First-principles data

- Mn2Fe2Co (R3m, no. 160): r2SCAN unit cell volume (hexagonal axes, 15 atoms) 151.8 Å³
- LuPdAl (Pnma): PET-OMAD-S (machine-learned potential) unit cell volume 222.7 Å³, number of atoms in the cell 12, volume per atom 18.56 Å³
- LiCdIrH6 (F-43m, no. 216): revTPSS conventional cell volume 308.0 Å³, number of atoms in the cell 36, volume per atom 8.556 Å³
- orthorhombic perovskite KNbO3: LDA unit cell volume 124.8 Å³, number of formula units Z 2
- FeB (I41/amd, no. 141): MACE-MPA-0 (machine-learned potential) cell volume V 124.6 Å³, number of atoms in the cell 16
- YLiTi2O6 (Pmn21, no. 31): PBEsol unit-cell volume 212.5 Å³, number of atoms in the cell 20
- CoNi2 (C2/m, no. 12): PET-OMat-S (machine-learned potential) unit cell volume 129.3 Å³, number of formula units Z 4
- Au2CdSiS2Se2 (C2, no. 5): HSE06 unit-cell volume 386.5 Å³, number of formula units Z 2
- Ba4SrO5 (R-3m, no. 166): r2SCAN conventional cell volume (hexagonal axes) 612.9 Å³, number of atoms in the cell 30
- Cu3Sb (I-43d): r2SCAN unit cell volume 994.6 Å³, number of formula units Z 16
- AuCu2GeTe4 (I-42m, no. 121): PET-MAD-S 1.6 (machine-learned potential) conventional cell volume 439.9 Å³, number of formula units Z 2
- V4Ru4Ni5 (I4/m, no. 87): PBEsol unit-cell volume 314.1 Å³, number of formula units Z 2